{"formula": "tetragonal HfZr4Hg", "sg": "P4/mmm", "xc": "DFT (LDA)", "unit cell volume (Z = 1) [Å³]": 125.5}
{"formula": "monoclinic Ge2SeTe", "sg": "Cm", "xc": "DFT-r2SCAN", "unit cell volume [Å³]": 206.7, "number of atoms in the cell": 8, "volume per atom [Å³]": 25.83}
{"formula": "rhombohedral Sr3EuRhO6", "sg": "R-3c", "xc": "DFT-r2SCAN", "unit cell volume (hexagonal axes, 66 atoms) [Å³]": 952.4}
{"formula": "triclinic Cs4Cd6S9", "sg": "P1", "xc": "DFT-r2SCAN", "unit cell volume (Z = 1) [Å³]": 569.8}
{"formula": "cubic LiZnN", "sg": "F-43m", "xc": "DFT (LDA)", "unit cell volume [Å³]": 110.3, "number of formula units Z": 4, "volume per atom [Å³]": 9.191}
{"formula": "hexagonal TaGeC2", "sg": "P63mc", "xc": "DFT-PBE", "unit cell volume (Z = 2) [Å³]": 107.5}
{"formula": "In4PAs2Sb", "sg": "Pmm2", "xc": "DFT-PBEsol", "unit cell volume [Å³]": 231.8, "number of atoms in the cell": 8}
{"formula": "Rb2PbSnGeSe4", "sg": "Cm", "xc": "DFT-HSE06", "unit cell volume [Å³]": 571.8, "number of formula units Z": 2}
{"formula": "rhombohedral Ba3Cd3SiGe2", "sg": "R32", "xc": "SevenNet-0 (machine-learned potential)", "unit cell volume (hexagonal axes) [Å³]": 848.8, "number of atoms in the cell": 27}
{"formula": "NaCuO", "sg": "I4/mmm", "xc": "DFT-PBEsol", "unit cell volume [Å³]": 359.1, "number of formula units Z": 8, "volume per atom [Å³]": 14.96}
{"formula": "BiNbO4", "sg": "Cmmm", "xc": "PET-OMat-S (machine-learned potential)", "unit cell volume (12 atoms) [Å³]": 175.8}
{"formula": "trigonal NaScSSe", "sg": "P3m1", "xc": "PET-OMat-S (machine-learned potential)", "unit cell volume (Z = 1) [Å³]": 96.97}
{"formula": "rhombohedral CuLuTe2", "sg": "R-3m", "xc": "DFT-r2SCAN", "unit cell volume (hexagonal axes) [Å³]": 309.7, "number of formula units Z": 3}
{"formula": "monoclinic Zr2WMoN4", "sg": "Cm", "xc": "DFT-r2SCAN", "unit cell volume [Å³]": 178.4, "number of formula units Z": 2, "volume per atom [Å³]": 11.15}
{"formula": "orthorhombic SrV3Sb4", "sg": "Fmmm", "xc": "DFT-PBEsol", "unit cell volume [Å³]": 1335, "number of atoms in the cell": 64, "volume per atom [Å³]": 20.86}
{"formula": "cubic Cs2NaSbBr6", "sg": "Fm-3m", "xc": "r2SCAN+rVV10", "unit cell volume [Å³]": 1421, "number of formula units Z": 4}